Sr4SbNTe (No. 63) was studied in r2SCAN+rVV10 and r2SCAN, where its wavenumber of the most intense infrared band equals 321 cm^-1, its highest infrared intensity among the vibrational modes equals 1295 km/mol, its IR intensity summed over all modes equals 4559 km/mol and its highest polar longitudinal optical phonon frequency equals 387 cm^-1. NdAlO3 (R-3c) was studied in DFT (r2SCAN), where its wavenumber of the most intense infrared band equals 439 cm^-1, its highest infrared intensity among the vibrational modes equals 1855 km/mol, its IR intensity summed over all modes equals 4443 km/mol and its highest polar longitudinal optical phonon frequency equals 751 cm^-1. Bi10O24Se3 (No. 5) was studied in DFT (r2SCAN), where its wavenumber of the most intense infrared band equals 865 cm^-1, its highest infrared intensity among the vibrational modes equals 2633 km/mol, its IR intensity summed over all modes equals 31586 km/mol and its highest polar longitudinal optical phonon frequency equals 904 cm^-1. BaP3 (P21/c) was studied in r2SCAN+rVV10 and r2SCAN, where its wavenumber of the most intense infrared band equals 106 cm^-1, its highest infrared intensity among the vibrational modes equals 112 km/mol, its IR intensity summed over all modes equals 586 km/mol and its highest polar longitudinal optical phonon frequency equals 441 cm^-1. PdMgLa2O6 (No. 14) was studied in DFT (r2SCAN), where its wavenumber of the most intense infrared band equals 577 cm^-1, its highest infrared intensity among the vibrational modes equals 902 km/mol, its IR intensity summed over all modes equals 7814 km/mol and its highest polar longitudinal optical phonon frequency equals 671 cm^-1. Within r2SCAN and HSE06, Cu3In2(PO4)4 (P21/c) is found to have a wavenumber of the most intense infrared band of 1070 cm^-1, a highest infrared intensity among the vibrational modes of 2148 km/mol, an IR intensity summed over all modes of 17069 km/mol and a highest polar longitudinal optical phonon frequency of 1206 cm^-1. Within r2SCAN+rVV10 and r2SCAN, Ba3BPS7 (No. 62) is found to have a wavenumber of the most intense infrared band of 851 cm^-1, a highest infrared intensity among the vibrational modes of 878 km/mol, an IR intensity summed over all modes of 4312 km/mol and a highest polar longitudinal optical phonon frequency of 870 cm^-1. Within DFT (r2SCAN), alpha-LaS2 (P21/c) is found to have a wavenumber of the most intense infrared band of 197 cm^-1, a highest infrared intensity among the vibrational modes of 378 km/mol, an IR intensity summed over all modes of 1321 km/mol and a highest polar longitudinal optical phonon frequency of 298 cm^-1. Within r2SCAN+rVV10 and HSE06, delafossite CeKS2 is found to have a wavenumber of the most intense infrared band of 180 cm^-1, a highest infrared intensity among the vibrational modes of 1159 km/mol, an IR intensity summed over all modes of 1443 km/mol and a highest polar longitudinal optical phonon frequency of 298 cm^-1. Within DFT (r2SCAN), TiPbO3 (No. 11) is found to have a wavenumber of the most intense infrared band of 532 cm^-1, a highest infrared intensity among the vibrational modes of 1267 km/mol, an IR intensity summed over all modes of 6218 km/mol and a highest polar longitudinal optical phonon frequency of 868 cm^-1. Within r2SCAN+rVV10 and PBEsol+U, GaFe2AgTe4 (No. 121) is found to have a wavenumber of the most intense infrared band of 209 cm^-1, a highest infrared intensity among the vibrational modes of 557 km/mol, an IR intensity summed over all modes of 825 km/mol and a highest polar longitudinal optical phonon frequency of 222 cm^-1. SrCl2·6H2O (No. 150) was studied in r2SCAN+rVV10 and r2SCAN, where its wavenumber of the most intense infrared band equals 3516 cm^-1, its highest infrared intensity among the vibrational modes equals 5107 km/mol, its IR intensity summed over all modes equals 16218 km/mol and its highest polar longitudinal optical phonon frequency equals 3679 cm^-1. Cd2MgSe3 (No. 44) was studied in r2SCAN+rVV10 and r2SCAN, where its wavenumber of the most intense infrared band equals 280 cm^-1, its highest infrared intensity among the vibrational modes equals 214 km/mol, its IR intensity summed over all modes equals 1174 km/mol and its highest polar longitudinal optical phonon frequency equals 308 cm^-1.